Crystal  Symmetry  Case  Theory  Remark  Result
bixbyite indium sesquioxide  No. 206  Ge–N defect pair (GeIn–NO)  HSE06  the host may rearrange around Ge_In–N_O(+5); Ge_In–N_O(+5) may not be converged  (+3/+5) thermodynamic transition level above the valence band edge 0.52 eV; (+3/+5) thermodynamic transition level below the conduction band edge 2.08 eV
NaMnCrCl6  P-31c  -  r2SCAN+U  -  mn* parallel to the (001) plane 16 m0; electron effective mass along c 22 m0